Calculations on trigonal Cl6 Ta1 Tl2 [P-3m1] with vdW-DF-C09 yield a volume of the unit cell (Z = 1) of 228.6 Å³.
Calculations on MnPdO4 [C2/m] with r²SCAN+U+rVV10 yield a unit cell volume of 130.4 Å³, a number of formula units Z of 2 and a volume per atom of 10.87 Å³.
Calculations on orthorhombic Mo2 Pt2 Ru2 Ta1 W1 [Cmmm] with SevenNet-0 (machine-learned potential) yield a volume of the conventional unit cell of 249.2 Å³, a number of atoms in the cell of 16 and a volume per atom of 15.57 Å³.
Calculations on rhombohedral Al10 Co1 Ta1 [R-3] with PBEsol yield a volume of the conventional unit cell (hexagonal axes) of 547.3 Å³ and a number of formula units Z of 3.
With MACE-MPA-0+D3(BJ) (machine-learned potential), we obtain for monoclinic C1 O8 Si3 [C2] a unit cell volume (24 atoms) of 279.3 Å³.
Calculations on Sc5Ge3 [P63/mcm] with PBEsol yield a volume of the conventional unit cell of 312.8 Å³, a number of atoms in the cell of 16 and a volume per atom of 19.55 Å³.
With r2SCAN, we obtain for tetragonal Al3 Ga2 Ta2 Zn1 [P-4m2] a unit-cell volume of 123.4 Å³, a number of atoms in the cell of 8 and a volume per atom of 15.43 Å³.
Calculations on HfSSe [P3m1] with r²SCAN+rVV10 yield a volume of the unit cell of 71.11 Å³ and a number of formula units Z of 1.
With PBEsol, we obtain for rhombohedral Si3 Sn1 [R3m] a unit cell volume (hexagonal axes, 12 atoms) of 279.4 Å³.
Calculations on orthorhombic Mo1 N2 W1 [Imm2] with PBE yield a volume of the unit cell (8 atoms) of 82.07 Å³.
Calculations on orthorhombic Cd2 Hg1 S2 Se1 [Imm2] with LDA yield a volume of the unit cell (12 atoms) of 301.1 Å³.
Calculations on cubic In1 O4 V1 [F-43m] with r2SCAN yield a cell volume V of 631.3 Å³ and a number of atoms in the cell of 24.